Q: What does r²SCAN+rVV10 give for orthorhombic Br1 Cl2 I1 Nb1 [Immm, No. 71]?
A: The atomic volume is 28.6 A^3/atom.

Q: What does r²SCAN+rVV10 give for triclinic C<sub>12</sub>H<sub>13</sub>CuN<sub>3</sub>O<sub>6</sub> [P-1, No. 2]?
A: The first-neighbor distance r(H–O) is 0.98 Å, the first-neighbor distance r(H–C) is 1.08 Å, the first-neighbor distance r(N–O) is 1.23 Å, the first-neighbor distance r(N–C) is 1.29 Å, the first-neighbor distance r(C–O) is 1.32 Å and the first-neighbor distance r(N–Cu) is 1.93 Å.

Task: estimate the r2SCAN meta-GGA result for AlSiB3N3Te [P-3].
Answer: atomic volume 16.8 A^3/atom

Q: What does r2SCAN meta-GGA give for Sc3MgAl12 [P4/mmm]?
A: The G-modulus is 64.5 GPa, the modulus of elasticity is 156 GPa, the Poisson ratio is 0.21, the D<sub>calc</sub> is 2.93 g/cm3, the bulk modulus of elasticity is 88.9 GPa and the elastic anisotropy (universal index) is 0.01.

Task: estimate the r2SCAN meta-GGA result for cubic Fe1 Ru1 Zr2 [Fm-3m, No. 225].
Answer: C11 281 GPa, C12 101 GPa and C44 53.5 GPa

Q: What does r2SCAN meta-GGA give for the (0 3 1) facet of orthorhombic Ru1 Sc1 Y2 [Pnma, No. 62]?
A: The surface energy is 1.18 J m⁻².

Q: What does r2SCAN meta-GGA give for HfMoZn4 [F-43m]?
A: The N(E<sub>F</sub>) is 0.41 per eV per atom.

Task: estimate the r²SCAN+U result for triclinic As2 Cu3 O8 [P-1, No. 2].
Answer: formation energy per atom -1.18 eV atom⁻¹
When As2 Cu3 O8 (P21/c) is measured, the formation enthalpy is -1522.6 kJ/mol (298 K).

Q: What does r2SCAN meta-GGA give for hexagonal Ca3 Ga3 Ge2 Ni1 [P-62m, No. 189]?
A: The first-neighbor distance r(Ni–Ga) is 2.66 Å, the first-neighbor distance r(Ga–Ge) is 2.74 Å and the first-neighbor distance r(Ca–Ni) is 2.86 Å.

Task: estimate the r2SCAN meta-GGA result for Sc3Pd2Al9 [Immm].
Answer: unscreened Drude ħω_p 2.76 eV, smallest principal Drude plasma energy ħω_p 2.59 eV, energy of the lowest-lying plasmon 15.34 eV, −Re(ε)/Im(ε) at a wavelength of 633 nm 0.06, solar absorptance at zero transmittance 41 % and light transmittance τ<sub>v</sub> of a 10 nm layer 20 %

Task: estimate the r2SCAN meta-GGA result for monoclinic La3 O3 P1 [C2/m, No. 12].
Answer: EFG V<sub>zz</sub> (P) 1.85 ×10²¹ V/m² and asymmetry parameter of the electric field gradient at P 0.70

Task: estimate the r2SCAN meta-GGA result for hexagonal Pd2 Si3 [P6<sub>3</sub>/mmc, No. 194].
Answer: palladium 4d occupation number per atom 9.2, occupied Pd 4d band center relative to the Fermi level -4.78 eV, silicon 3p occupation number per atom 2.7 and occupied Si 3p band center relative to the Fermi level -4.28 eV

Q: What does r²SCAN+rVV10 give for tetragonal O6 P4 S4 [I-4c2, No. 120]?
A: The m<sub>e</sub>* is 1.00 m_0.

Q: What does r²SCAN+rVV10 give for Nb2Se3 [P3m1]?
A: The formation energy per atom is -0.95 eV atom⁻¹.

Task: estimate the r2SCAN meta-GGA result for monoclinic Co1 S4 V2 [C2/m, No. 12].
Answer: atomic volume 16.2 A^3/atom

Task: estimate the HSE06 hybrid DFT result for Au<sub>Si</sub> in trigonal Si2 Ta1 [P3<sub>2</sub>12, No. 153] (1 out of 18).
Answer: DOS near E<sub>F</sub> (about ±0.4 eV) 0.222 states/eV per atom

Q: What does TASK give for Janus SnSeS?
A: The calculated TASK band gap indirectness (E<sub>dir</sub> − E<sub>g</sub>) is 0.53 eV.

Task: estimate the HSE06+D3 result for monoclinic Ba1 O9 Te4 [C2/c, No. 15].
Answer: ε<sub>s</sub> 17.6
Experiment gives Ba1 O9 Te4 (phase not stated) a static permittivity of 17.5 (ceramic, microwave frequency (GHz)).

Task: estimate the r²SCAN+D3(BJ) result for V3S5Se [P3m1].
Answer: lowest optical-branch frequency at the BZ center (negative for an imaginary mode) 28.38 cm^-1

Task: estimate the r²SCAN+SOC result for hole carriers in cubic Ag3 As1 O4 [P-43n, No. 218] (remark: The undoped crystal's own electrons and holes change the coefficient by 10 μV/K or more up to 10²⁰ per cm³ at 300 K, up to 10²⁰ at 600 K and up to 10²¹ at 900 K, and the second set's often at heavier doping and lower temperature too. Those values, of which some even have their sign reversed, hang on the gap, and on giving electrons and holes the same relaxation time. r2SCAN usually makes a gap too narrow. HSE06 gives these bands a gap of 1.23 eV).
Answer: thermopower at 900 K for a doping level of 1e+18 cm⁻³ -88 uV/K, thermopower at 900 K for a doping level of 1e+19 cm⁻³ -85 uV/K, thermopower at 900 K for a doping level of 1e+20 cm⁻³ -40 uV/K and thermopower at 900 K for a doping level of 1e+21 cm⁻³ 157 uV/K

Q: What does r²SCAN with HSE06 band edges give for O<sub>i</sub> in δ-BiB<sub>3</sub>O<sub>6</sub>?
A: The zero-phonon line for hole capture in charge state -1 is 3.32 eV and the relaxation energy E<sub>rel</sub> (hole capture, initial charge -1) is 2.63 eV.

Task: estimate the r2SCAN meta-GGA result for the (1 1 0) facet of orthorhombic In1 La1 O4 Sr1 [Pmc2<sub>1</sub>, No. 26].
Answer: surface energy 0.86 J m⁻²

Q: What does r2SCAN meta-GGA give for tetragonal Cu4 La5 Mg1 [P4/mmm, No. 123]?
A: The EFG V<sub>zz</sub> (Mg) is -0.03 ×10²¹ V/m².

Task: estimate the DFT (PBEsol) result for orthorhombic B1 Mn2 [Fddd, No. 70].
Answer: DOS near E<sub>F</sub> (about ±0.4 eV) 0.972 states/eV per atom

Q: What does r2SCAN meta-GGA give for the (01-18) facet of rhombohedral ordered Ga<sub>0.5</sub>Al<sub>0.5</sub>P [R3m, No. 160] (top layer GaAlP<sub>2</sub>, then GaAlP<sub>2</sub>, from the bulk band edges)?
A: The surface electron affinity (EA) is 3.81 eV.

Q: What does r²SCAN+rVV10 with HSE06 band edges give for a film of hexagonal BN (0001) on orthorhombic PbCl<sub>2</sub> (001)?
A: The band offset VBM(BN) − VBM(PbCl<sub>2</sub>) is 0.19 eV.

Q: What does r2SCAN meta-GGA give for monoclinic As2 Sc6 Si1 Te3 [C2/m, No. 12]?
A: The scandium 3d occupation number per atom is 1.8, the occupied Sc 3d band center relative to the Fermi level is -2.78 eV, the silicon 3p occupation number per atom is 3.4, the occupied Si 3p band center relative to the Fermi level is -2.13 eV, the arsenic 4s occupation number per atom is 1.6 and the occupied As 4s band center relative to the Fermi level is -11.45 eV.

Q: What does optB88-vdW give for the (0001) facet of hexagonal Cu3 Ir1 Rh3 [P6<sub>3</sub>/m, No. 176] (slab thickness = 10.8 Å)?
A: The DOS near E<sub>F</sub> (about ±0.2 eV) is 1.144 states/eV per atom.

Q: What does DFT (PBEsol) give for cubic Be1 Mn1 [Pm-3m, No. 221]?
A: The highest magnetic moment on any atom is 2.25 μB, the volume magnetization μ<sub>0M</sub> is 1.44 T, the magnitude of the spin polarization at the Fermi level is 47 % and the energy of the lowest non-ferromagnetic order relative to the ferromagnetic state is 99 meV per magnetic atom.

Q: What does r2SCAN meta-GGA give for triclinic Au9 Bi2 In1 [P-1, No. 2]?
A: The EFG V<sub>zz</sub> (In) is -18.7 ×10²¹ V/m², the asymmetry parameter of the electric field gradient at In is 0.37, the absolute value of eQV_zz/h at the indium nucleus is 349 MHz, the position of the highest-frequency peak in the indium NQR spectrum is 57.5 MHz, the EFG V<sub>zz</sub> (Bi) is 13.8 ×10²¹ V/m² and the asymmetry parameter of the electric field gradient at Bi is 0.25.

Q: What does PBE0-1/3 give for trigonal Cr1 O8 Rb1 Se2 [P-3, No. 147] (parallel magnetic moments)?
A: The calculated band-gap energy is 6.71 eV.

Q: What does DFT (PBEsol) give for orthorhombic Ge1 Ni1 Ti1 [Pnma, No. 62] (uniaxially strained by +2% along [010], zero transverse strain)?
A: The lowest optical-branch frequency at the BZ center (negative for an imaginary mode) is 105.2 cm^-1.